r²SCAN with HSE06 band edges predicts that C on O's site in WO3 in P-421m (site 4e at 0.24 0.74 0.51, in the growth that favours it most) (remark: further charges may be stable; The perfect crystal gains by a distortion that a defect or a carrier set off in another calculation, so it is probably unstable at 0 K, and these numbers are for the undistorted form) has a formation energy at the VBM for charge state +4 of -6.42 eV.

r²SCAN shifted to the HSE06 gap gives Cs4Zn2PbSn in Amm2 an a-axis refractive index at 589 nm of 3.23, a refractive index along the b axis at 589 nm of 2.83 and a refractive index n in the crystallographic c direction at λ = 589 nm of 3.87.

As measured, AgSbSe2 (Fm-3m) has a band gap of 0.58 eV (298 K). DFT-r2SCAN predicts that silver antimony diselenide in I4_1/amd has a computed band gap including spin-orbit coupling of 0.00 eV.

DFT-r2SCAN predicts that hafnium diphosphate in P2_1/c has a cohesive energy per atom with spin-orbit coupling (SOC) of 6.15 eV atom⁻¹.

DFT-r2SCAN predicts that La2Pd3CuSn4 in P-4m2 has an optical reflectivity R at 450 nm of 37 %, an optical reflectivity R at 550 nm of 50 %, an optical reflectivity R at 633 nm of 54 % and an optical reflectivity R at 650 nm of 54 %.

rVV10 gives C4Br4S3 in P-1 (-0.75% biaxial strain in the (010) plane) a cell volume per atom of 22.2 Å^3/atom.

DFT-r2SCAN predicts that Nb4InC2S in P-6m2 has an absorption cross section per unit volume of a small sphere in water from 400 to 700 nm of 15 μm²/μm³ and an absorption cross section per unit volume of a small sphere in water from 700 to 1350 nm of 5.5 μm²/μm³.

r²SCAN+rVV10 gives defect chalcopyrite mercury gallium telluride a Ga–Te nearest-neighbor distance of 2.63 angstrom and a Hg–Te nearest-neighbor distance of 2.83 angstrom.

DFT-r2SCAN predicts that diffusion of selenium-site chlorine via selenium vacancies in zinc-blende ZnSe (singly positive) (remark: this method missed its lab check) has a 3D migration barrier of 2.23 eV.

DFT-r2SCAN gives NiRh3B2 in C2/m a hyperbolic bandwidth of 0.00 eV and an average imaginary part of the interband relative permittivity (800–2500 nm) of 44.

DFT-r2SCAN predicts that Sr2Au4SnGe3 in P-4m2 has a DOS(EF) of 0.35 per eV per atom.

DFT-r2SCAN gives LaMg4Si2 in P4_2/mnm an unscreened Drude ħω_p of 4.07 eV, a minimum Drude plasma frequency over polarization directions of 3.84 eV, a lowest bulk plasmon energy of 13.06 eV, a localised surface plasmon Q factor (−ε1/ε2) for 633 nm light of 0.08, an opaque-surface solar absorptance α_sol of 42 % and a fraction of daylight transmitted by a 10-nm-thick film of 24 %.

DFT-HSE06 gives the chlorine-sodium pair (Cl(O)–Na(Cu)) in cuprite (dicopper oxide) (remark: Cl_O–Na_Cu(-1) has rearranged away from the named sites) a transition level (+/−) above Ev of 1.26 eV and a transition level (+/−) below Ec of 0.77 eV.

DFT-r2SCAN gives In3SbSe2 in Immm (P = 0.5 GPa) a lowest optical phonon frequency at Γ (imaginary shown as negative) of 37.50 cm^-1.

DFT-r2SCAN gives a neutral sulfur-site vacancy (V(S)) in Cu6Cd3SnGe2S12 in I-42m a ΔM_tot per vacancy of 0.00 μ_B.

r²SCAN shifted to the HSE06 gap predicts that K2CdPH in P21/m has a long-wavelength index of refraction of 2.35, an electronic dielectric constant of 5.51, a real refractive index (589 nm) of 2.67, a static electronic birefringence of 0.243, a double refraction for 589 nm light of 0.483 and a direct-transition absorption onset at α = 1 × 10⁴ cm⁻¹ of 2.30 eV.

DFT-PBEsol predicts that NbInO2 in R-3m (remark: without LO-TO splitting) has a highest Γ-point phonon frequency of 497 cm^-1.

r²SCAN+rVV10 predicts that amorphous Ge32Te40Se28 (remark: a learned potential made the glass) has a site-averaged Ge Born charge of 2.32 e, a site-averaged Se Born charge of -1.54 e and a site-averaged Te Born charge of -0.77 e.

DFT-r2SCAN gives Mg3SSe2 in P3m1 a lowest optical phonon frequency at Γ (imaginary shown as negative) of 35.48 cm^-1.

DFT-HSE06 predicts that TlBiO3 in R-3 has a computed smallest direct band-gap energy Eg,dir of 1.96 eV.

DFT-r2SCAN gives La2RuRh3Si4 in P-4m2 an electric field gradient Vzz at La of -8.92 ×10²¹ V/m², a ηQ(La) of 0.05, an absolute value of eQV_zz/h at the lanthanum nucleus of 44.5 MHz, a highest pure quadrupole resonance frequency of lanthanum of 9.52 MHz, an electric field gradient Vzz at Ru of 0.92 ×10²¹ V/m² and a ηQ(Ru) of 0.00.

DFT-r2SCAN gives CaC2-type lanthanum carbide a superconducting pairing gap of 0.19 meV, a relative variation of the superconducting energy gap Δ of 39 %, a London length λL of 42 nm, a coherence length of 610 nm, a γ (with electron-phonon mass enhancement) of 3.4 mJ/(K² mol of formula units) and a D(EF) including both spins of 0.33 per eV per atom.

r²SCAN with HSE06 band edges predicts that a tin atom occupying a bismuth lattice site (Sn(Bi)) in Sr2BiScO6 in P2_1/c has a ZPL of the conduction-band-to-defect transition (initial charge state 0) of 2.71 eV, a lattice relaxation energy for electron capture by the 0 charge state of 0.95 eV, an average phonon energy for electron capture in charge state 0 of 52 meV, a lower bound to the Huang-Rhys S factor for electron capture at a centre in charge state 0 of 18.3, a classical electron capture barrier for charge state 0 of 0.81 eV and a photoluminescence peak energy for radiative recombination of a conduction-band electron with the defect in charge state 0 of 1.75 eV.

DFT-r2SCAN predicts that Co2MoGa in Fm-3m has a magnetic moment of 0.75 μB per atom.